Calculated properties

Calculations on AgHg2BSe4 (I-4) (+1.6% biaxial strain in the (001) plane, other dimensions held) with PBEsol yield a minimum optical phonon frequency ω_min at the Γ point (imaginary modes negative) of 20.92 cm⁻¹. Calculations on Zn2Rh3Ta (P4/mmm) with r2SCAN yield an absorption cross section per unit volume of a small sphere in water from 400 to 700 nm of 12 μm²/μm³ and an absorption cross section per unit volume of a small sphere in water from 700 to 1350 nm of 4.9 μm²/μm³. With r²SCAN+U, we obtain for Ca2HfWO6 (P21/c) a hole eff. mass (a direction) of 2.1 m₀, a hole effective mass along [010] of 23 m₀ and an out-of-plane hole effective mass (⊥ ab) of 42 m₀. Calculations on the (11-20) surface of Sc3AsTe3 (P63/m) (outermost layer a half-occupied layer of As, subsurface Sc) with r²SCAN+rVV10 yield a WF of 4.89 eV. Calculations on C4H5IN2O (P-1) with HISS+SOC yield a theoretical minimum direct energy gap of 5.458 eV. With r²SCAN+rVV10 with HSE06 band edges, we obtain for Cu3VSe4(100) on tetragonal BaTiO3(100) an Ev(Cu3VSe4) - Ev(BaTiO3) of 0.222 eV and an Ec(Cu3VSe4) - Ec(BaTiO3) of -1.37 eV. With r2SCAN, we obtain for Nd6Mg23 (Fm-3m) a D_calc of 3.16 g/cm^3, a formation energy with respect to competing phases of 24 meV/atom and a density of states at the Fermi level of 0.68 per eV per atom. Calculations on Cs2PoI6 (Fm-3m) with r²SCAN+rVV10 yield a modulus of rigidity (G) of 7.2 GPa, an elastic modulus of 18.4 GPa, a Poisson ratio of 0.27, a D_calc of 5.02 g/cm^3, a bulk modulus (K) of 13.6 GPa and a universal anisotropy factor AU of 0.50. Calculations on β1-trinickel silicide (under +3.6% shear between [110] and [001]) with r2SCAN yield an average nearest-neighbour interatomic distance of 2.419 angstrom, a shortest Si nearest-neighbour distance of 2.419 angstrom and a first-shell Si bond distance (max.) of 2.481 angstrom. With r2SCAN, we obtain for Ag3NiLa4 (Pmm2) a μ0M of 0.019 T and a Fermi-level spin polarization of 3 %. Calculations on CoNi2Rb2S4 (Fmmm) with r2SCAN yield a hole effective mass along [010] of 1.7 m₀ and a hole eff. mass (a direction) of 5.2 m₀. With HSE06, we obtain for InAg4Sc5 (P4/mmm) a theoretical electronic band gap of 0.00 eV. Calculations on V2CrFe (P4/mmm) with r²SCAN + spin-orbit coupling yield a MCA energy of -0.010 meV per magnetic atom and a total spin magnetisation (μ₀M_spin) of 0.12 T. With r²SCAN+rVV10, we obtain for NaFr2I (P4/mmm) an intensity reflection coefficient at 450 nm of 10 %, an intensity reflection coefficient at 550 nm of 31 %, an intensity reflection coefficient at 633 nm of 45 % and an intensity reflection coefficient at 650 nm of 48 %. With r2SCAN, we obtain for VSi (Pnma) (constrained to the TiSi lattice) a minimum optical phonon frequency ω_min at the Γ point (imaginary modes negative) of 133.0 cm⁻¹. Calculations on PtNi3 (Pmmm) with HSE06 yield a theoretical electronic band gap of 0.00 eV. With r2SCAN, we obtain for Cs3AcV2O8 (P-3m1) a cell volume per atom of 20.8 Å^3/atom. With r2SCAN, we obtain for Cu3Te2 (P21/m) an imaginary part of the interband dielectric function at 0.5 eV of 37, an imaginary part of the interband dielectric function at 0.75 eV of 22, an imaginary part of the interband dielectric function at 1 eV of 13, an imaginary part of the interband dielectric function at 1.25 eV of 7.0, an imaginary part of the interband dielectric function at 1.5 eV of 4.4 and an imaginary part of the interband dielectric function at 2 eV of 4.9. Calculations on N on Se's site in beta-InSe (P63/mmc) with HSE06 yield a (0/-) CTL above the VBM of 0.49 eV and a (0/-) CTL below the CBM of 0.71 eV. Calculations on Pt3FeV (C2/c) with r2SCAN yield an electric field gradient Vzz at V of -1.58 ×10²¹ V/m², an EFG asymmetry parameter η at the V site of 0.22, a magnitude of the V quadrupole coupling constant of 1.99 MHz, a max. NQR freq. (V) of 0.424 MHz and an electric field gradient Vzz at Fe of 0.80 ×10²¹ V/m². With PBEsol, we obtain for the (110) surface of Ag2MgTeSe4 (Imma) (5.6-Å-thick slab) a theoretical minimum direct energy gap of 0.908 eV. Calculations on Au2CaSi2 (I4/mmm) with r2SCAN yield a plasma frequency ωp of 5.70 eV, a vF,rms of 9.62 ×10⁵ m/s, a product of resistivity and mean free path of 14.9 ×10⁻¹⁶ Ω m², a plasma frequency along the direction where it is lowest of 5.47 eV, a largest principal value of ωp of 6.13 eV and a ρλ along the most favorable axis of 13.1 ×10⁻¹⁶ Ω m². With HSE06, we obtain for Mg7PtV8O16 (P-1) a cell volume per atom of 9.8 Å^3/atom. Calculations on brucite-type cadmium dihydroxide with r²SCAN+rVV10 yield an electron DOS mass mde of 0.34 m₀, an effective density of states in the conduction band at 300 K of 5e+18 cm^-3, an energy distance from the lowest conduction band to the next of 4.42 eV, a mh of 1.2 m₀, a mh* (DOS) of 4.5 m₀ and a Nv at 300 K of 2.4e+20 cm^-3. Calculations on AlSc4AgSe8 (P-42m) with HSE06 yield a theoretical electronic band gap of 2.58 eV. Calculations on UCs3Cl7 (Cm) with HSE06 yield a theoretical electronic band gap of 3.23 eV. With r2SCAN, we obtain for TaHfO3N (P21) (at T = 300 K) a frequency at which the normalised accumulated lattice thermal conductivity reaches 50% of 72 cm⁻¹ and a frequency at which the normalised accumulated lattice thermal conductivity reaches 90% of 199 cm⁻¹. With Ziman's formula (on r²SCAN's electron-phonon coupling, with PBEsol's spin-orbit correction), we obtain for TaMo3 (Fm-3m) (spin-orbit: if heavy) a phonon-limited TCR at 300 K (r2SCAN, including any SOC correction) of 0.382 % per K. With OFR2, we obtain for TaZr3C (Pm-3m) a theoretical electronic band gap of 0.00 eV. With r²SCAN+rVV10, we obtain for AlP(110) on ZnSnP2(110), lattice match 4 (remark: this method missed its lab check) an Ev(AlP) - Ev(ZnSnP2) of -0.84 eV and an Ec(AlP) - Ec(ZnSnP2) of -0.25 eV. With r²SCAN+rVV10, we obtain for FeMnNiS3 (P21/m) (at T = 300 K) a 100 × F_cubic/F_harmonic at classical thermal displacements of 23, a 4ph percentage of the scattering rate of heat-carrying modes of 7 and a coherences' conductivity κC as a percentage of total lattice thermal conductivity of 5. Calculations on MoO5As (P4/n) with r²SCAN+U+rVV10 yield an electric field gradient Vzz at Mo of 19.3 ×10²¹ V/m², an EFG asymmetry parameter η at the Mo site of 0.00, a magnitude of the Mo quadrupole coupling constant of 10.3 MHz, a max. NQR freq. (Mo) of 3.09 MHz, an electric field gradient Vzz at As of 1.87 ×10²¹ V/m² and an EFG asymmetry parameter η at the As site of 0.01.